Calculated properties

monazite-type O4SeSr, geometry optimized with r2SCAN / PBE0 / computed band gap 6.72 eV
C8H15NO6 (P21) / r2SCAN+SOC / spin splitting of the valence band 1 meV / CB spin splitting 0.00 meV
Mg4Se2SnTe3 (R3m), +2% (0001) biaxial strain / PET-OMat-S (machine-learned potential) / volume per atom 26.2 A^3/atom
CHf2P (P63/mmc) / DFT-r2SCAN / Hf RMS displacement per axis at 298 K 0.054 angstrom / C RMS displacement per axis at 298 K 0.064 angstrom / P RMS displacement per axis at 298 K 0.059 angstrom
Br2I2Na2Sr (C2/m) / r2SCAN+rVV10 / effective mass of electrons along the crystallographic b axis 0.32 m_0 / electron effective mass at 7° from the a axis 0.34 m_0 / electron effective mass in a direction tilted 7 degrees from the perpendicular to the ab plane 0.35 m_0
Fe3MgO12P3 (P1) / r2SCAN+U / Bader partial charge averaged over Mg sites 1.78 e / Bader partial charge averaged over Fe sites 1.67 e / Bader partial charge averaged over P sites 3.89 e / Bader partial charge averaged over O sites -1.54 e
Se3Zr (Cmcm), (1 1 0) surface plane, Se termination above Se and Zr / r2SCAN+rVV10 / direction-averaged surface stress (tensile positive) 0.2 N/m
C8H7N3O (P21/c) / r2SCAN+rVV10 / hole effective mass at 16° from [101] 2.7 m_0 / hole effective mass along the b axis 5.4 m_0